Calculated properties

Zr4Ni4GaGe2As (R3m) by r2SCAN → total spin moment 0.00 μB per formula unit